{"formula": "AcCuSbH", "sg": "P3m1, no. 156", "case": "121Sb Mössbauer effect", "xc": "r2SCAN meta-GGA", "isomer shift against InSb (Sb) [mm/s]": 2.01, "quadrupole coupling (Sb) [mm/s]": 3.47, "field gradient Vzz (Sb) [×10²¹ V/m²]": -7.91, "field gradient's asymmetry (Sb)": 0.00}
{"formula": "La3BeSbS7", "sg": "P63, no. 173", "case": "121Sb Mössbauer effect", "xc": "r2SCAN meta-GGA", "isomer shift against InSb (Sb) [mm/s]": -6.57, "quadrupole coupling (Sb) [mm/s]": 4.89, "field gradient Vzz (Sb) [×10²¹ V/m²]": -11.2, "field gradient's asymmetry (Sb)": 0.00}
{"formula": "Ti6AlSb2", "sg": "P-62m, no. 189", "case": "121Sb Mössbauer effect", "xc": "r2SCAN meta-GGA", "isomer shift against InSb (Sb) [mm/s]": 2.17, "quadrupole coupling (Sb) [mm/s]": -2.20, "field gradient Vzz (Sb) [×10²¹ V/m²]": 5.02, "field gradient's asymmetry (Sb)": 0.00}
{"formula": "LiSbSeS", "sg": "Cc, no. 9", "case": "121Sb Mössbauer effect", "xc": "r2SCAN meta-GGA", "isomer shift against InSb (Sb) [mm/s]": -5.02, "quadrupole coupling (Sb) [mm/s]": 10.36, "field gradient Vzz (Sb) [×10²¹ V/m²]": -23.6, "field gradient's asymmetry (Sb)": 0.13}
{"formula": "BaSb2As", "sg": "C2/m, no. 12", "case": "121Sb Mössbauer effect", "xc": "r²SCAN+rVV10", "isomer shift against InSb (Sb) [mm/s]": -0.95, "quadrupole coupling (Sb) [mm/s]": 19.86, "field gradient Vzz (Sb) [×10²¹ V/m²]": -45.3, "field gradient's asymmetry (Sb)": 0.44}
{"formula": "Ba2Cu2SbP", "sg": "P-6m2", "case": "121Sb Mössbauer spectrum", "xc": "r²SCAN+rVV10", "isomer shift against InSb (Sb) [mm/s]": 1.83, "quadrupole coupling (Sb) [mm/s]": 1.76, "field gradient Vzz (Sb) [×10²¹ V/m²]": -4.01, "field gradient's asymmetry (Sb)": 0.00}
{"formula": "Ag2SbAsSe4", "sg": "Imma, no. 74", "case": "121Sb Mössbauer effect", "xc": "r2SCAN meta-GGA", "isomer shift against InSb (Sb) [mm/s]": -7.42, "quadrupole coupling (Sb) [mm/s]": 0.30, "field gradient Vzz (Sb) [×10²¹ V/m²]": -0.69, "field gradient's asymmetry (Sb)": 0.15}
{"formula": "palladium(II) hexafluoroantimonate", "sg": "P-1, no. 2", "case": "121Sb Mössbauer effect", "xc": "r²SCAN+rVV10", "isomer shift against InSb (Sb) [mm/s]": 9.40, "quadrupole coupling (Sb) [mm/s]": 3.83, "field gradient Vzz (Sb) [×10²¹ V/m²]": -8.73, "field gradient's asymmetry (Sb)": 0.89}
{"formula": "Pd4Pt7Sb", "sg": "C2/m, no. 12", "case": "121Sb Mössbauer effect", "xc": "r2SCAN meta-GGA", "isomer shift against InSb (Sb) [mm/s]": 2.23, "quadrupole coupling (Sb) [mm/s]": 0.95, "field gradient Vzz (Sb) [×10²¹ V/m²]": -2.16, "field gradient's asymmetry (Sb)": 0.28}